r2SCAN meta-GGA gives hexagonal HfRhSn (#189) a bare intraband plasma frequency ħω_p of 2.86 eV, a minimum unscreened plasma energy over polarizations of 0.81 eV, an energy of the lowest plasmon mode of 16.41 eV, a percentage of solar radiation absorbed by an opaque slab of 49 %, a light transmittance τ_v of a 10 nm layer of 18 % and a width of the hyperbolic region of 0.41 eV. r2SCAN meta-GGA gives tetragonal Ca2Ir4SnGe3 (#115) a bare intraband plasma frequency ħω_p of 3.70 eV, a minimum unscreened plasma energy over polarizations of 2.19 eV, an energy of the lowest plasmon mode of 18.11 eV, a plasmonic quality factor −ε_1/ε_2 at 633 nm of 0.34, a percentage of solar radiation absorbed by an opaque slab of 42 % and a light transmittance τ_v of a 10 nm layer of 30 %.